Calculated properties

ZrVNi2Ge4 (P4mm, #99) by r2SCAN -> energy of formation -0.39 eV per atom